First-principles data

Q: What does r2SCAN, averaged at 300 K, over all directions give for Be(OH)2 (space group P212121)?
A: The avg. mh* is 4.16 m0.